- tetragonal Cu₂ZnGeTe₄ [#121], strained +1.12% in shear between [001] and [100]: DFT-PBEsol energy difference ΔE with respect to the unstrained lattice 0.366 meV atom⁻¹, shearing stress 0.382 GPa
- orthorhombic RbCu₂VS₄ [#40], point defect Mn_Cu, 4b site (0.25, 0.4, 0.25): r2SCAN with HSE06 band edges (+/0) defect level above the top of the valence band 0.75 eV, (+/0) defect level below the bottom of the conduction band 1.39 eV, (0/−) defect level above the top of the valence band 1.41 eV, (0/−) defect level below the bottom of the conduction band 0.74 eV
- tetragonal K₃BeF₅ [#140]: DFT-r2SCAN average Bader volume of K 18.3 Å3, average Bader volume of Be 1.3 Å3, average Bader volume of F 15.7 Å3
- orthorhombic Sr₃In₃Ga₂ [#63]: DFT-r2SCAN ε_2^inter(0.5 eV) 21, ε_2^inter(0.75 eV) 27, ε_2^inter(1 eV) 21, ε_2^inter(1.25 eV) 23, ε_2^inter(1.5 eV) 25, ε_2^inter(2 eV) 25
- tetragonal Fe₂MoSi [#123]: DFT-r2SCAN critical temperature for antiferromagnetic order 770 K, mean-field estimate of the ordering temperature 1110 K, Curie–Weiss temperature -555 K, total magnon bandwidth W_mag 438 meV, maximum spin-wave velocity 66 km s⁻¹
- monoclinic Ge₄SiS₆ [#9]: r2SCAN and r2SCAN+rVV10 electronic contribution to the dielectric constant 7.43, phonon contribution to the static permittivity 5.83, index of refraction (n) 2.73, optical birefringence 0.188, below-gap reflectance 0.215, electronic polarisability 42.4 Å³ per formula unit
- triclinic SrV₂(P₂O₇)₂ [#2]: r2SCAN+U C45 10.4 GPa, C46 9.6 GPa, C56 12.3 GPa
- V4WRu [Cmmm], -2% biaxial strain in the (001) plane: DFT-HSE06 average volume per atom 13.1 Å3/atom